Simulation summary

| Compound | Space group | Functional | Result |
|---|---|---|---|
| Ti4H9 | I4/mmm | the RPA on formation and cohesion (on r2SCAN's orbitals) | cohesive energy by the RPA 3.38 eV per atom |
| Tc3Ni | P63/mmc | the RPA on formation and cohesion (on r2SCAN's orbitals) | cohesive energy by the RPA 6.38 eV per atom; formation energy by the RPA -0.116 eV per atom |